Calculated properties

Q: What does MACE-MPA-0 (machine-learned potential) give for La₃Y₂Bi₄Sb (Imm2)?
A: The volume of the conventional unit cell (Z = 2) is 693.2 Å³.

Q: What does PBEsol+U give for BeAu₂SiSe₄ (I4̄2m)?
A: The volume of the unit cell (Z = 2) is 348.5 Å³.

Q: What does r2SCAN-L give for Ga₃BP₄ (Amm2)?
A: The volume of the unit cell (Z = 2) is 304.0 Å³ and the volume per atom is 19.00 Å³.

Task: estimate the r2SCAN result for Y₂TiB₄N (P6₃/mmc).
Answer: cell volume (16 atoms) 179.8 Å³

Q: What does r2SCAN give for ZrTi₂InC (P4/mmm)?
A: The unit cell volume (Z = 1) is 82.53 Å³ and the volume per atom is 16.51 Å³.

Q: What does vdW-DF-cx give for Ba₂YInSe₅ (Cmc2₁)?
A: The unit cell volume (Z = 4) is 1045 Å³.

Task: estimate the vdW-DF2 result for HfSeBr₂ (R3m).
Answer: unit cell volume (hexagonal axes) 399.0 Å³ and number of formula units Z 3

Q: What does PBE give for GdCo₂Ge₂ (I4/mmm)?
A: The unit cell volume is 161.1 Å³ and the number of atoms in the cell is 10.